Computed values

Cl₈Cu₂SnTl in P1̄, No. 2; r2SCAN+rVV10; conventional cell volume (12 atoms): 305.8 Å³
Sr2TiOsO6 in Fm-3m; GGA-PBEsol; volume of the unit cell (Z = 4): 475.7 Å³
CsF₆RbZr in P3m1, No. 156; GGA-PBE; conventional cell volume (Z = 1): 179.3 Å³; volume per atom: 19.93 Å³
Hf₄N₆Y in C2/m, No. 12; r²SCAN; unit-cell volume: 285.6 Å³; number of atoms in the cell: 22; volume per atom: 12.98 Å³
Ba₃In₂O₉W in P3̄m1, No. 164; HSE; cell volume V (Z = 1): 215.7 Å³
MnNaSb in Pnma, No. 62; r2SCAN+rVV10; unit-cell volume (Z = 4): 282.7 Å³; volume per atom: 23.56 Å³
Na2ZnSiO4 in Pc; HSE; volume of the conventional unit cell: 201.8 Å³; number of atoms in the cell: 16
ordered Si₀.₅Ge₀.₁₂₅Sn₀.₃₇₅ in R3m, No. 160; GGA-PBEsol; unit cell volume (hexagonal axes, 24 atoms): 606.4 Å³
MnOs2B2 in P4/mbm; r²SCAN; volume of the conventional unit cell: 105.6 Å³; number of atoms in the cell: 10
CsCl-type CoHf; MACE-MPA-0 (machine-learned potential); volume of the unit cell (Z = 1): 31.20 Å³; volume per atom: 15.60 Å³
Co₂Hf₂Zn in Immm, No. 71; PET-OMat-S (machine-learned potential); volume of the conventional unit cell: 155.4 Å³; number of formula units Z: 2; volume per atom: 15.54 Å³
NaOH in I41md; r2SCAN+D3; unit cell volume: 110.2 Å³; number of formula units Z: 4